Computed values

Within DFT (PBEsol), HgCdTe2 (space group #31) is found to have a unit-cell volume of 276.9 Å³, a number of atoms in the cell of 8 and a volume per atom of 34.61 Å³.
LaAu9Zn3 (space group C2/m) was studied in r2SCAN meta-GGA, where its unit-cell volume (26 atoms) equals 472.2 Å³.
S (space group I222) was studied in rev-vdW-DF2, where its unit-cell volume (16 atoms) equals 426.2 Å³ and its volume per atom equals 26.64 Å³.
Ir2TaTiSr (space group #119) was studied in r2SCAN meta-GGA, where its unit-cell volume equals 207.3 Å³ and its number of formula units Z equals 2.
Within DFT (PBEsol), RbCsSCl6 (space group #119) is found to have a unit-cell volume of 501.3 Å³ and a number of atoms in the cell of 18.
Zn2ZrMg (space group #123) was studied in r2SCAN meta-GGA, where its unit-cell volume equals 70.73 Å³ and its number of formula units Z equals 1.
Within HSE06 hybrid DFT, Ir4FeCr4 (space group #44) is found to have a unit-cell volume (Z = 2) of 225.1 Å³ and a volume per atom of 12.51 Å³.
Within r2SCAN meta-GGA, IrFeNb (space group #74) is found to have a unit-cell volume (Z = 4) of 177.6 Å³.
MgLaCuP2 (space group P3m1) was studied in OFR2, where its unit-cell volume equals 100.7 Å³, its number of formula units Z equals 1 and its volume per atom equals 20.14 Å³.
Within DFT (PBEsol), NbTaO5 (space group #31) is found to have a unit-cell volume (Z = 2) of 193.7 Å³.
Within r2SCAN meta-GGA, Sn6CuAu2Ni3 (space group #162) is found to have a unit-cell volume of 227.9 Å³, a number of atoms in the cell of 12 and a volume per atom of 18.99 Å³.
Within r2SCAN meta-GGA, ZnIr5Mg2B2 (space group #127) is found to have a unit-cell volume of 257.4 Å³ and a number of atoms in the cell of 20.
SnLaSbO6 (space group #149) was studied in DFT (PBEsol), where its unit-cell volume equals 128.0 Å³, its number of atoms in the cell equals 9 and its volume per atom equals 14.22 Å³.
CrK4O5 (space group #79) was studied in r2SCAN meta-GGA, where its unit-cell volume (20 atoms) equals 333.4 Å³.
Mg2ScCu (space group F-43m) was studied in HSE06 hybrid DFT, where its unit-cell volume equals 303.6 Å³ and its number of atoms in the cell equals 16.
T′-Nd2CuO4 (space group I4/mmm) was studied in SevenNet-0 (machine-learned potential), where its unit-cell volume (14 atoms) equals 194.8 Å³.
Within r2SCAN meta-GGA, Ta4N3 (space group #139) is found to have a unit-cell volume of 165.4 Å³, a number of atoms in the cell of 14 and a volume per atom of 11.81 Å³.
CuRb3O3 (space group #63) was studied in r2SCAN meta-GGA, where its unit-cell volume (Z = 4) equals 600.0 Å³.
BiAlO3 (space group #12) was studied in r2SCAN+D4, where its unit-cell volume equals 240.3 Å³, its number of atoms in the cell equals 20 and its volume per atom equals 12.02 Å³.
Zr6Tl2H (space group Fm-3m) was studied in r2SCAN meta-GGA, where its unit-cell volume equals 721.8 Å³, its number of formula units Z equals 4 and its volume per atom equals 20.05 Å³.
A15 AlNb3 was studied in r2SCANh, where its unit-cell volume (Z = 2) equals 138.2 Å³.
Within r2SCAN meta-GGA, Ir3Pa3Sb4 (space group #220) is found to have a unit-cell volume of 897.6 Å³ and a number of formula units Z of 4.
Within r2SCAN meta-GGA, LuAlB2O6 (space group C2/c) is found to have a unit-cell volume of 338.0 Å³ and a number of formula units Z of 4.
Ga3In2BAs6 (space group #6) was studied in DFT (PBEsol), where its unit-cell volume (12 atoms) equals 273.0 Å³.